DFT results

r2SCAN with HSE06 band edges run on anhydrite (CaSO₄), N incorporated on the O sublattice, site 8g at 0.17 0.51 0.25 (remark: further charges may be stable) finished: emission width at 300 K (electron capture at charge 0) = 0.90 eV
DFT-HSE06 run on monoclinic HfO₂, Y-Ti pair (Y_Hf–Ti_Hf) finished: binding energy (positive if they attract) (Fermi level at mid-gap) = 0.19 eV, binding energy (positive if they attract) (Fermi level at the conduction band's bottom) = -0.37 eV, binding energy (positive if they attract) (between neutral defects) = 0.38 eV
DFT-r2SCAN run on lanthanum vanadium oxide (LaVO₄) (space group I4₁/a) finished: formation energy = -3.27 eV per atom
DFT-r2SCAN run on lithium cerium neptunium sulfide (Li₃Ce₂NpS₆) (space group C2/m) finished: volume = 22.3 Å³ per atom
DFT-r2SCAN run on La-Ti-Ir compound LaTiIr (space group P4/nmm) finished: shear modulus = 17.5 GPa, Young's modulus = 49.8 GPa, Poisson ratio = 0.42, density = 9.40 g/cm³, hydrostatic bulk modulus = 102 GPa, universal anisotropy index = 1.6
DFT-HSE06 run on NaPbBiSe3 (space group Imm2) finished: calculated band gap = 0.66 eV
DFT-r2SCAN run on AgBiGe₂S₆ (space group C2/c) finished: shear modulus = 15.6 GPa, Young's modulus = 41.9 GPa, Poisson ratio = 0.35, density = 4.59 g/cm³, hydrostatic bulk modulus = 44.4 GPa, universal anisotropy index = 0.72
r2SCAN+rVV10 run on AuSb₇Te₁₆F₄₈ (space group P1) finished: formation energy = -1.91 eV per atom
DFT-r2SCAN run on calcium ruthenium oxide (Ca₂RuO₄) (space group Pbca) finished: bulk modulus = 138 GPa
DFT-r2SCAN run on Hf₃CO₂ (space group Immm), +1% biaxial strain in the (001) plane finished: longest distance from O to its first shell of neighbours = 2.389 Å, strain normal to the (001) plane = -1.284 %
r2SCAN with HSE06 band edges run on magnesium arsenide (MgAs₂) (space group I4₁22), Mg vacancy defect (remark: further charges may be stable) finished: unpaired electrons (charge +2) = 0.00, unpaired electrons (charge 0) = 0.00, unpaired electrons (charge -1) = 1, unpaired electrons (charge -2) = 0.00
DFT-HSE06 run on actinium aluminum oxide (AcAlO₃) (space group Pm3̄m) finished: volume = 11.4 Å³ per atom
r2SCAN+rVV10 run on cesium silver chloride (CsAg₄Cl₇) (space group Immm) finished: nearest neighbours (Ag–Cl) = 2.45 Å, nearest neighbours (Cs–Cl) = 3.60 Å
DFT-r2SCAN run on lanthanum nickel silver silicide (La₂Ni₄AgSi₃) (space group P4̄m2) finished: reflectance (450 nm) = 44 %, reflectance (550 nm) = 52 %, reflectance (633 nm) = 52 %, reflectance (650 nm) = 51 %
SOGGA run on SnSi₆C (space group Pm) finished: shear modulus (Hill average) = 49.50 GPa, Young's modulus (Hill average) = 127.0 GPa, Poisson's ratio (Hill average) = 0.283, longitudinal speed of sound in a polycrystal = 6.914 km/s, transverse speed of sound in a polycrystal = 3.802 km/s, elastic Debye temperature = 480.2 K
DFT-r2SCAN run on CaBiTaO5 (space group Pbca) finished: hole mass (along a) = 2.9 m_e, hole mass (along b) = 7.7 m_e, hole mass (along c) = 12 m_e